First-principles data

compound; space group; functional; result
vanadium tungsten boride VWB3; Cmcm, #63; r2SCAN; "plasma frequency ω_p 5.22 eV; root-mean-square Fermi velocity 5.09 ×10⁵ m/s; electrical resistivity times electron MFP 9.79 ×10⁻¹⁶ Ω m²; lowest plasma frequency ω_p 4.14 eV; maximum plasma frequency 5.89 eV; ρ × λ (best axis) 7.74 ×10⁻¹⁶ Ω m²"
nickel iron palladium sulfide Ni4Fe4PdS8; F-43m, #216; r2SCAN; "plasma frequency ω_p 1.38 eV; root-mean-square Fermi velocity 1.88 ×10⁵ m/s; electrical resistivity times electron MFP 52.3 ×10⁻¹⁶ Ω m²"
intermetallic Ca3LaPt8; P3m1, #156; r2SCAN; "plasma frequency ω_p 2.84 eV; root-mean-square Fermi velocity 3.19 ×10⁵ m/s; electrical resistivity times electron MFP 21.8 ×10⁻¹⁶ Ω m²; lowest plasma frequency ω_p 2.06 eV; maximum plasma frequency 3.16 eV; ρ × λ (best axis) 18.3 ×10⁻¹⁶ Ω m²"
LaY3Co; Pm-3m; r2SCAN; "plasma frequency ω_p 2.50 eV; root-mean-square Fermi velocity 2.44 ×10⁵ m/s; electrical resistivity times electron MFP 21.0 ×10⁻¹⁶ Ω m²"
lanthanum tin telluride La10Sn3Te3; P-62m, #189; r2SCAN; "plasma frequency ω_p 2.04 eV; root-mean-square Fermi velocity 3.02 ×10⁵ m/s; electrical resistivity times electron MFP 41.4 ×10⁻¹⁶ Ω m²; lowest plasma frequency ω_p 1.63 eV; maximum plasma frequency 2.68 eV; ρ × λ (best axis) 28.6 ×10⁻¹⁶ Ω m²"
strontium bismuth rhodium oxide SrBiRhO6; P-31c, #163; r2SCAN; "plasma frequency ω_p 1.12 eV; root-mean-square Fermi velocity 1.60 ×10⁵ m/s; electrical resistivity times electron MFP 73.4 ×10⁻¹⁶ Ω m²; lowest plasma frequency ω_p 0.03 eV; maximum plasma frequency 1.37 eV; ρ × λ (best axis) 49.0 ×10⁻¹⁶ Ω m²"
intermetallic Ca6PdIn3; P2_1/m, #11; r2SCAN; "plasma frequency ω_p 1.56 eV; root-mean-square Fermi velocity 2.45 ×10⁵ m/s; electrical resistivity times electron MFP 54.4 ×10⁻¹⁶ Ω m²; lowest plasma frequency ω_p 1.11 eV; maximum plasma frequency 2.07 eV; ρ × λ (best axis) 33.6 ×10⁻¹⁶ Ω m²"
intermetallic Mn2PtAu6; C2/m, #12; r2SCAN; "plasma frequency ω_p 4.39 eV; root-mean-square Fermi velocity 6.47 ×10⁵ m/s; electrical resistivity times electron MFP 18.1 ×10⁻¹⁶ Ω m²; lowest plasma frequency ω_p 4.08 eV; maximum plasma frequency 4.59 eV; ρ × λ (best axis) 16.6 ×10⁻¹⁶ Ω m²"
magnesium copper phosphide MgCu2P2; P-3m1, #164; r2SCAN; "plasma frequency ω_p 5.52 eV; root-mean-square Fermi velocity 6.34 ×10⁵ m/s; electrical resistivity times electron MFP 10.4 ×10⁻¹⁶ Ω m²; lowest plasma frequency ω_p 3.85 eV; maximum plasma frequency 6.19 eV; ρ × λ (best axis) 8.40 ×10⁻¹⁶ Ω m²"
intermetallic Mg2Ni3Sn2; R3m, #160; r2SCAN; "plasma frequency ω_p 5.09 eV; root-mean-square Fermi velocity 5.64 ×10⁵ m/s; electrical resistivity times electron MFP 11.9 ×10⁻¹⁶ Ω m²; lowest plasma frequency ω_p 4.48 eV; maximum plasma frequency 5.37 eV; ρ × λ (best axis) 11.2 ×10⁻¹⁶ Ω m²"
magnesium titanium sulfide MgTi6S12; C2/m, #12; r2SCAN; "plasma frequency ω_p 2.28 eV; root-mean-square Fermi velocity 2.89 ×10⁵ m/s; electrical resistivity times electron MFP 29.0 ×10⁻¹⁶ Ω m²; lowest plasma frequency ω_p 0.91 eV; maximum plasma frequency 2.84 eV; ρ × λ (best axis) 19.2 ×10⁻¹⁶ Ω m²"
intermetallic Ca3Ni7Cu2; R-3m, #166; r2SCAN; "plasma frequency ω_p 2.85 eV; root-mean-square Fermi velocity 2.51 ×10⁵ m/s; electrical resistivity times electron MFP 17.1 ×10⁻¹⁶ Ω m²; lowest plasma frequency ω_p 2.51 eV; maximum plasma frequency 3.01 eV; ρ × λ (best axis) 15.2 ×10⁻¹⁶ Ω m²"